K2LiNpS4 (space group P2/m) by r²SCAN → hole eff. mass (b direction) 1.1 m₀
Zn(H2PO4)2·2H2O (space group No. 14) by r²SCAN+rVV10 → hole eff. mass (b direction) 2.7 m₀, valence-band hole effective mass at an angle of 15° to c 3.9 m₀, hole effective mass at 15° from the normal to the bc plane 20 m₀
LuAg3Cl6 (space group R-3) by r²SCAN+rVV10 → hole effective mass in the ab plane 2.2 m₀, hole effective mass along [001] 4.7 m₀
LaAlH6 (space group R-3m) by r²SCAN → hole effective mass in the ab plane 0.88 m₀, hole effective mass along [001] 1.1 m₀
Ba6As2PN (space group P21/c) by r²SCAN+rVV10 → hole eff. mass (b direction) 0.81 m₀, hole effective mass at 4° from the a axis 1.1 m₀, hole effective mass at 4° from the c* axis 3.8 m₀
Ba2CaS3 (space group No. 164) by r²SCAN+rVV10 → hole effective mass in the ab plane 1.1 m₀, hole effective mass along [001] 0.87 m₀
CaMnO2 (space group No. 166) by r²SCAN+U → hole effective mass in the ab plane 6.1 m₀, hole effective mass along [001] 7.2 m₀
Fr2PbCl4 (space group No. 139) by r²SCAN+rVV10 → hole effective mass in the ab plane 0.24 m₀
Cs2KLiTe2 (space group Ibam) by r²SCAN+rVV10 → hole effective mass along [001] 0.77 m₀, hole eff. mass (a direction) 7.4 m₀, hole eff. mass (b direction) 7.4 m₀
CaSnB2S6 (space group No. 148) by r²SCAN → hole effective mass in the ab plane 0.77 m₀, hole effective mass along [001] 1.8 m₀
Na10O3Cl4 (space group No. 139) by r²SCAN → hole effective mass in the ab plane 4.5 m₀
C9H6O2 (space group No. 2) by r²SCAN+rVV10 → hole effective mass at 8° from the normal to the bc plane 1.7 m₀, hole eff. mass (b direction) 4.7 m₀